According to r2SCAN meta-GGA, Cu₃Ni [Pmmm] has a nearest neighbours (Cu–Cu) of 2.48 Å and a nearest neighbours (Ni–Cu) of 2.49 Å.
According to r2SCAN meta-GGA, NaHoP2O7 [P21/c] has an isochoric specific heat at 298 K of 0.508 J/(g K).
Measurements on CdSiAs2 (I-42d) find a formation enthalpy of -74.5 kJ/mol, or -0.193 eV/atom. According to the RPA on formation and cohesion (on r²SCAN's orbitals), chalcopyrite cadmium silicon diarsenide has a formation energy by the RPA of -0.16 eV per atom.
According to r2SCAN meta-GGA, Cs₆Ge₂O₇ [P2₁/c] (remark: with most of the surface rearranged) has an elongation of the equilibrium shape of 1.06, a flatness of the equilibrium shape of 1.73, a share of the equilibrium shape on its main form of face of 33 %, a mean surface energy of the equilibrium shape of 0.28 J/m² and a formation energy of a 5 nm particle of -1.771 eV per atom.